Calculations on Mn3GeN2 (space group P63/mmc) with PBEsol yield a cell volume per atom of 9.7 Å³/atom.
With SCAN, we obtain for Al2CS (space group P-4m2) (at 6 GPa) a cell volume per atom of 14.5 Å³/atom.
Calculations on Zr2Ir3Cd2 (space group R-3m) (+2.4% uniaxial strain along [1-100]) with HSEsol yield a cell volume per atom of 18.4 Å³/atom.
Calculations on the cesium gallium chloride CsGaCl3 (space group Pm-3m) (initialized in Pm-3m symmetry) with LDA yield a cell volume per atom of 25.3 Å³/atom.